Task: estimate the r²SCAN shifted to the HSE06 gap result for Pb2Bi2O7 [Cm].
Answer: computed E_onset − E_g 0.27 eV, lowest photon energy with direct absorption coefficient α_dir ≥ 10 μm⁻¹ 2.83 eV, optical absorption coefficient for vertical transitions at a wavelength of 589 nm 1.3 per μm and ideal solar cell efficiency for a 0.5 μm thick absorber with direct absorption only 17.5 %

Q: What does PBE0 give for MgZrF6 [P4/mmm] ((001) biaxial strain, ε = +0.8%)?
A: The V/N is 17.1 A^3/atom.

Q: What does r2SCAN give for NbPdAs2 [Pnma]?
A: The 4d-projected local density of states at the Fermi level per eV per niobium atom is 0.50, the 4d-projected local density of states at the Fermi level per eV per palladium atom is 0.18, the 4s-projected local density of states at the Fermi level per eV per arsenic atom is 0.022 and the 4p-projected local density of states at the Fermi level per eV per arsenic atom is 0.17.

Task: estimate the G0W0+BSE result for Ag2SrCdCl6 [R3].
Answer: exciton binding energy (lowest direct state) 0.635 eV and BSE refractive index at 589 nm 1.843

Q: What does r²SCAN+rVV10 give for Ba3AlSe4Cl [Pnma]?
A: The shear modulus G is 18.0 GPa, the Young's modulus E is 46.8 GPa, the negative ratio of transverse to axial strain is 0.30, the mass density is 4.81 g/cc, the bulk modulus (K) is 39.1 GPa and the universal anisotropy index (5G_V/G_R + K_V/K_R − 6) is 0.21.

Q: What does r2SCAN give for La4PtAl [P2_1/m]?
A: The imaginary part of the interband dielectric function at 0.5 eV is 79, the imaginary part of the interband dielectric function at 0.75 eV is 59, the imaginary part of the interband dielectric function at 1 eV is 42, the imaginary part of the interband dielectric function at 1.25 eV is 35, the imaginary part of the interband dielectric function at 1.5 eV is 32 and the imaginary part of the interband dielectric function at 2 eV is 22.

Q: What does r²SCAN+rVV10 with HSE06 band edges give for a Ba vacancy in BaMg2P2 [P-3m1]?
A: The number of unpaired electrons in the -1 charge state is 1 and the number of unpaired electrons in the -2 charge state is 0.00.

Q: What does HSE06+SOC give for hole transport in oldhamite (CaS)?
A: The (S²σ/τ)_max at T = 300 K subject to abs(S) ≥ 100 μV/K is 8.3 ×10¹⁰ W/(m K² s).

Task: estimate the PBEsol result for TiPdAu2 [Pmmn].
Answer: intrinsic resistivity at 300 K 22.0 micro-ohm cm

Q: What does r2SCAN give for Y3RhPd [P-1]?
A: The 4d-projected local density of states at the Fermi level per eV per yttrium atom is 0.84, the 4d-projected local density of states at the Fermi level per eV per rhodium atom is 0.22 and the 4d-projected local density of states at the Fermi level per eV per palladium atom is 0.11.

Task: estimate the r²SCAN with HSE06 band edges result for the H interstitial in half-Heusler TmPtSb (defect formation energy minimized over growth conditions).
Answer: charge-state +1 formation energy (E_F at the VB maximum) 1.72 eV and charge-state -1 formation energy (E_F at the VB maximum) 1.99 eV

Task: estimate the r²SCAN+rVV10 result for CsRb3CaCr3Br6Cl6 [P1].
Answer: V/N 28.9 A^3/atom

Task: estimate the revTPSS result for V4CN3 [Cmm2].
Answer: density of states within about 0.2 eV of the Fermi energy 0.583 states/eV per atom

Q: What does r2SCAN give for Sr2RhPd3Sn4 [P-4m2]?
A: The mean atoms-in-molecules (AIM) basin volume for Sr is 19.4 Å³, the mean atoms-in-molecules (AIM) basin volume for Rh is 23.4 Å³, the mean atoms-in-molecules (AIM) basin volume for Pd is 24.1 Å³ and the mean atoms-in-molecules (AIM) basin volume for Sn is 23.7 Å³.

Task: estimate the r²SCAN+rVV10 result for RbCrP2Se2S5 [C2].
Answer: Rb 4p orbital occupancy per atom 6.0, DOS-weighted average of E − E_VBM over occupied Rb 4p states -10.36 eV, Cr 3d orbital occupancy per atom 4.7, DOS-weighted average of E − E_VBM over occupied Cr 3d states -1.85 eV, P 3p orbital occupancy per atom 2.9 and Se 4p orbital occupancy per atom 4.5

Task: estimate the r2SCAN result for LiSr2Pt4Ge3 [P-4m2].
Answer: electric field gradient V_zz at Li 0.09 ×10²¹ V/m², electric field gradient asymmetry η at the lithium nucleus 0.00, Li quadrupolar coupling constant C_Q (absolute value) 0.087 MHz, highest NQR transition frequency for Li 0.043 MHz, electric field gradient V_zz at Sr -2.26 ×10²¹ V/m² and electric field gradient asymmetry η at the strontium nucleus 0.10

Task: estimate the r2SCAN result for L12 Pt3In [Pm-3m] (+2.25% uniaxial strain along [111]).
Answer: density of states within about 0.2 eV of the Fermi energy 0.732 states/eV per atom, average v_F 4.115 10⁵ m/s, strain-induced change in total energy 5.675 meV/atom and σ_uniaxial (tensile > 0) 4.938 GPa

Q: What does r2SCAN give for Ta4V2Au3C3 [C2/c]?
A: The computed E_g (with SOC) is 0.00 eV.

Task: estimate the r2SCAN result for Y5Rh5Ga [Cmcm].
Answer: formation enthalpy -0.86 eV atom⁻¹

Q: What does PET-MAD-S 1.6 (machine-learned potential) give for Cu6InGa [P-6m2]?
A: The elastic stiffness constant C44 is 52.53 GPa, the polycrystalline Poisson's ratio ν (Hill average) is 0.314, the longitudinal acoustic velocity (polycrystalline average) is 4.528 km s⁻¹, the shear sound speed (polycrystalline) is 2.359 km s⁻¹ and the Debye temperature from elastic constants is 334.4 K.

Q: What does HSE06 give for a defect pair of La substituting for Zr and Y substituting for Zr in ordered Hf0.5Zr0.5O2 [Pc] (ordered alloy) (remark: shallow levels aren't counted)?
A: The minimum stable charge is -2 e.

Task: estimate the r²SCAN+rVV10 result for C18H20CuN4O6 [P-1].
Answer: hole effective mass m_h* at 12° to the [101] axis 6.4 m0 and hole effective mass m_h* at 7° to the [10−1] axis 12 m0

Q: What does PET-OMAD-S (machine-learned potential) give for orthorhombic NiGe (-0.5% strain applied along the [001] axis)?
A: The strain-induced change in total energy is 0.117 meV/atom and the σ_uniaxial (tensile > 0) is -0.561 GPa.

Q: What does r2SCAN give for melilite-type Dy2Be2GeO7 (temp. 600 K)?
A: The intragranular κ_lat along the a axis (grain size 100 nm) is 2.2 W/(m K), the b-axis κ_ph within one 100 nm crystallite is 2.2 W/(m K) and the κ_L along c in a single 100 nm grain is 2.1 W/(m K).